First-principles data

1. Sc₃S₄ [Cmmm]: DFT (r2SCAN) interband ε2 at 0.5 eV 0.48, interband ε2 at 0.75 eV 0.17, interband ε2 at 1 eV 0.13, interband ε2 at 1.25 eV 0.28, interband ε2 at 1.5 eV 0.84, interband ε2 at 2 eV 0.48
2. CaLaIr [Pnma]: DFT (r2SCAN) interband ε2 at 3 eV 12, interband ε2 at 5 eV 8.0
3. HfZrV₂As₂ [I4mm]: DFT (r2SCAN) interband ε2 at 0.5 eV 49, interband ε2 at 0.75 eV 31, interband ε2 at 1 eV 31, interband ε2 at 1.25 eV 28, interband ε2 at 1.5 eV 24, interband ε2 at 2 eV 24
4. La₅NiZn₄ [P4/mmm]: DFT (r2SCAN) interband ε2 at 0.5 eV 56, interband ε2 at 0.75 eV 47, interband ε2 at 1 eV 32, interband ε2 at 1.25 eV 25, interband ε2 at 1.5 eV 25, interband ε2 at 2 eV 20
5. SrZrTaIr2 [I-4m2]: DFT (r2SCAN) interband ε2 at 0.5 eV 49, interband ε2 at 0.75 eV 41, interband ε2 at 1 eV 24, interband ε2 at 1.25 eV 14, interband ε2 at 1.5 eV 13, interband ε2 at 2 eV 13
6. SnSb₂Te₄ [Cmcm]: r2SCAN+rVV10 interband ε2 at 0.5 eV 5.3, interband ε2 at 0.75 eV 28, interband ε2 at 1 eV 46, interband ε2 at 1.25 eV 51, interband ε2 at 1.5 eV 46, interband ε2 at 2 eV 39
7. Ni₂GaAl₄ [R-3m]: DFT (r2SCAN) interband ε2 at 0.5 eV 69, interband ε2 at 0.75 eV 40, interband ε2 at 1 eV 32, interband ε2 at 1.25 eV 21, interband ε2 at 1.5 eV 13, interband ε2 at 2 eV 8.7
8. La₅Pd₅Zn₂ [C2/m]: DFT (r2SCAN) interband ε2 at 0.5 eV 84, interband ε2 at 0.75 eV 54, interband ε2 at 1 eV 34, interband ε2 at 1.25 eV 27, interband ε2 at 1.5 eV 21, interband ε2 at 2 eV 14
9. Y₂CoAuAl₄ [Amm2]: DFT (r2SCAN) interband ε2 at 3 eV 12, interband ε2 at 5 eV 8.9
10. BaCaZn₃ [Cmcm]: DFT (r2SCAN) interband ε2 at 0.5 eV 85, interband ε2 at 0.75 eV 57, interband ε2 at 1 eV 31, interband ε2 at 1.25 eV 25, interband ε2 at 1.5 eV 18, interband ε2 at 2 eV 7.2
11. Sc4Pt2Ag3 [P-3m1]: DFT (r2SCAN) interband ε2 at 0.5 eV 76, interband ε2 at 0.75 eV 69, interband ε2 at 1 eV 43, interband ε2 at 1.25 eV 25, interband ε2 at 1.5 eV 19, interband ε2 at 2 eV 11
12. Pd₄AuAl [C2/m]: DFT (r2SCAN) interband ε2 at 3 eV 10, interband ε2 at 5 eV 5.3